{"formula": "YGe", "sg": "P21/m", "xc": "vdW-DF2", "volume of the unit cell [Å³]": 98.84, "number of formula units Z": 2}
{"formula": "Cu2PBr", "sg": "R3m", "xc": "DFT (PBE)", "unit-cell volume (hexagonal axes) [Å³]": 242.2, "number of atoms in the cell": 12, "volume per atom [Å³]": 20.18}
{"formula": "Ni-In-Sn compound Ni3In2Sn", "sg": "P6/mmm", "xc": "DFT (PBEsol)", "volume of the conventional unit cell (6 atoms) [Å³]": 100.4, "volume per atom [Å³]": 16.73}
{"formula": "CeMgF6", "sg": "R-3", "xc": "r2SCAN meta-GGA", "cell volume (hexagonal axes) [Å³]": 377.5, "number of formula units Z": 3}
{"formula": "Pb3HfZr2O9 (lead hafnium zirconium oxide)", "sg": "P4/mmm", "xc": "SevenNet-l3i5 (machine-learned potential)", "cell volume V (15 atoms) [Å³]": 221.0, "volume per atom [Å³]": 14.73}
{"formula": "NiAs2O6", "sg": "P-31m", "xc": "DFT (PBE)", "unit cell volume [Å³]": 91.54, "number of formula units Z": 1, "volume per atom [Å³]": 10.17}
{"formula": "Sr2CoPt3Si4 (strontium cobalt platinum silicide)", "sg": "P-4m2", "xc": "WC", "conventional cell volume (Z = 1) [Å³]": 177.1, "volume per atom [Å³]": 17.71}
{"formula": "AlBaSiH", "sg": "P3m1", "xc": "optB88-vdW", "conventional cell volume [Å³]": 85.15, "number of atoms in the cell": 4}
{"formula": "PtAu2Cu4", "sg": "I4/mmm", "xc": "r2SCAN+SOC", "cell volume V (14 atoms) [Å³]": 211.5, "volume per atom [Å³]": 15.11}
{"formula": "MoSnS2Se2", "sg": "P3m1", "xc": "r2SCAN+rVV10", "volume of the conventional unit cell [Å³]": 264.5, "number of formula units Z": 2, "volume per atom [Å³]": 22.04}
{"formula": "CrAlSi (chromium aluminum silicide)", "sg": "Cm", "xc": "r2SCAN meta-GGA", "unit cell volume [Å³]": 152.8, "number of formula units Z": 4}
{"formula": "Al2PSb", "sg": "P3m1", "xc": "PBE+D3(BJ)", "unit cell volume (4 atoms) [Å³]": 97.31, "volume per atom [Å³]": 24.33}
{"formula": "PdCu3Te2I3", "sg": "P3m1", "xc": "r2SCAN+rVV10", "unit cell volume (Z = 1) [Å³]": 239.8}
{"formula": "aluminium selenide (Al2Se3)", "sg": "Imm2", "xc": "r2SCAN+rVV10", "unit cell volume [Å³]": 247.7, "number of atoms in the cell": 10, "volume per atom [Å³]": 24.77}
{"formula": "BaSc2S3", "sg": "P-3m1", "xc": "r2SCAN meta-GGA", "unit cell volume (Z = 1) [Å³]": 128.9}
{"formula": "Mn-Cd-Ga compound Mn2CdGa", "sg": "P4/mmm", "xc": "SevenNet-l3i5 (machine-learned potential)", "conventional cell volume [Å³]": 61.83, "number of formula units Z": 1}
{"formula": "Au", "sg": "Fm-3m", "xc": "DFT (PBE)", "unit cell volume (4 atoms) [Å³]": 71.77}
{"formula": "CdMn2Br6 (cadmium manganese bromide)", "sg": "P-31m", "xc": "r2SCAN+U+rVV10", "volume of the conventional unit cell (9 atoms) [Å³]": 247.8}
{"formula": "MgSi2O5", "sg": "P2/c", "xc": "r2SCAN meta-GGA", "unit cell volume [Å³]": 461.8, "number of atoms in the cell": 32}
{"formula": "C15 HfCo2", "sg": "Fd-3m", "xc": "PBE+D3", "unit-cell volume (Z = 8) [Å³]": 315.6, "volume per atom [Å³]": 13.15}
{"formula": "tantalum diarsenide (TaAs2)", "sg": "C2/m", "xc": "PET-OMAD-S (machine-learned potential)", "cell volume V [Å³]": 212.5, "number of formula units Z": 4}
{"formula": "Ti-Ru-Ag compound Ti4RuAg", "sg": "P4/mmm", "xc": "optPBE-vdW", "unit cell volume [Å³]": 98.97, "number of atoms in the cell": 6, "volume per atom [Å³]": 16.49}
{"formula": "AgSbSn", "sg": "Amm2", "xc": "r2SCAN meta-GGA", "cell volume V (Z = 2) [Å³]": 146.4}
{"formula": "Si", "sg": "Ia-3", "xc": "Tersoff (force field)", "conventional cell volume [Å³]": 293.3, "number of atoms in the cell": 16}